crystal  space group  system  functional  result
L12 YbTl3  -  -  r²SCAN  mean atomic volume 27.1 Å3/atom
tetragonal Si2CO2  #119  2D sheet, 2-layer-thick film  r²SCAN+rVV10  surface EA 4.23 eV